First-principles data

* 1T-vanadium(IV) sulfide (VS2), +3.38% shear strain between [11-20] and [0001]: PBEsol+DMFT γel 9.936 mJ/(mol K²)
* CoNiSb4V2 in P-3m1, trigonal: PBEsol+DMFT γel 24.536 mJ/(mol K²)
* BaPdSn in P6_3/mmc, hexagonal, on the lattice of BaCuSn: PBEsol+DMFT γel 6.024 mJ/(mol K²)
* GdNi2P2 in I4/mmm, +1.6% uniaxial strain along [100]: PBEsol+DMFT γel 4.405 mJ/(mol K²)
* ZrNiGe in Pnma, (001) surface, 3.6 Å film: PBEsol+DMFT γel 5.922 mJ/(mol K²)
* AuRu in P4/nmm, tetragonal, on the lattice of NiAu: PBEsol+DMFT γel 5.774 mJ/(mol K²)
* Be6NiZn(11-20) surface in R-3m, rhombohedral, 5.5 Å film: PBEsol+DMFT γel 7.224 mJ/(mol K²)
* In2Ni in Fm-3m, cubic, on the lattice of AuIn2: PBEsol+DMFT γel 5.064 mJ/(mol K²)